First-principles data

* Ta13Nb2 [P42/mnm], (100) face: GGA-PBEsol E_vac − EF 4.02 eV
* SrRu2O6 [P-31m], (11-20) face, 10.5 Å film: optB86b-vdW E_vac − EF 5.20 eV
* NiGa2 [I4/mmm], (103) surface, no spin: r2SCAN+rVV10 E_vac − EF 4.45 eV
* Zr6In2N [Fm-3m], (111) surface, ending in Zr3In over N: r²SCAN E_vac − EF 4.01 eV
* CrAu4 [I4/m], (101) surface, ending in Au over Au and Cr: r²SCAN E_vac − EF 4.92 eV
* MgZr2N [R3m], (11-20) face, 9.8 Å film: GGA-PBEsol E_vac − EF 3.15 eV
* Cu2SnO3 [Imm2], (051) face, top layer O (out of SnO), then Cu: r²SCAN E_vac − EF 5.40 eV
* CuAl2-type Ta2Ni, (301) face, no spin: r²SCAN E_vac − EF 4.03 eV
* Ti6ZnTe2 [P-62m], (10-10) face, 6.1 Å film: r2SCAN+rVV10+SOC E_vac − EF 3.69 eV
* Pt2Ag3 [I4/mmm], (001) face, 10.3 Å film: WC E_vac − EF 4.51 eV
* Zr3Re3OsBe2 [P4322], (110) face: r²SCAN E_vac − EF 3.76 eV
* Sc2Mn2GeSiC [Cm], (20-1) face, top layer Ge, then Mn: r²SCAN E_vac − EF 4.67 eV
* Bi2Sb2S3Te3, neutral Bi-on-Te antisite (next to 2 Bi and 1 Sb) in a sheet, 20-atom cell: HSE (remark: doubtful) E_vac − EF 5.30 eV
* CoNiB [Fmmm], (131) face: r²SCAN E_vac − EF 5.13 eV
* Ru2IrSi3 [P4/mmm], (110) surface, 4.2 Å film: HSEsol E_vac − EF 5.06 eV
* Ba6Pd2Zn, thin film exposing the (11-20) face, about 8 Å thick (on the ordered crystal's own axes), with La for the outermost Ba: HSE E_vac − EF 2.35 eV
* CoPt2Al4 [R-3m], (0001) surface, 6.8 Å film: r2SCAN+SOC E_vac − EF 4.49 eV
* ZrAuIn [F-43m], (311) face, top layer Au, then Zr: r²SCAN E_vac − EF 3.57 eV
* Ru2PtGa3 [Cmmm], (131) face: r²SCAN E_vac − EF 4.83 eV
* BaPd3Cu2 [P6/mmm], (10-10) face, top layer Cu, then 2 Pd: r²SCAN E_vac − EF 5.04 eV
* ScSeCl, neutral Cl-on-Se antisite defect in a sheet, 36-atom cell: DFT-LDA (remark: doubtful) E_vac − EF 4.98 eV
* Al8Ge [I4/mmm], (110) surface, ending in half a plane of Al2Ge over 3 Al: r²SCAN E_vac − EF 4.40 eV
* Sc2RuAl3 [P63/mmc], (10-10) surface, ending in Sc2Al over 2 Al: r²SCAN E_vac − EF 3.48 eV
* SrIn4 [I4/mmm], (112) surface, ending in In over SrIn2: r²SCAN E_vac − EF 3.75 eV
* MnPd2As [Fm-3m], (110) face: r²SCAN E_vac − EF 4.47 eV
* SrPt2Ge2 [P4/nmm], (001) face, top layer a half-occupied layer of Sr, then Pt: r²SCAN E_vac − EF 2.15 eV
* TiV3O9 [C2/c], (001) face, top layer 2 O, then V: r²SCAN E_vac − EF 5.53 eV
* BaNiCo3O8 [R-3m], (0001) face, top layer a half-occupied layer of Ba, then 4 O: r²SCAN E_vac − EF 2.13 eV
* Ca2RhZn3, thin film exposing the (10-10) face, about 9 Å thick (on the ordered crystal's own axes): GGA-PBEsol E_vac − EF 2.68 eV
* La3PdAl3Ge2 [P-62m], (0001) face, top layer La3Pd, then Al3Ge2: r²SCAN E_vac − EF 2.97 eV
* kesterite-type Cu2ZnSnSe4, (101) face, top layer a half-occupied layer of Cu, then Se and Zn: r²SCAN E_vac − EF 4.01 eV
* FeNiP [P-62m], (0001) surface, ending in Ni3P2 over Fe3P: r²SCAN E_vac − EF 5.03 eV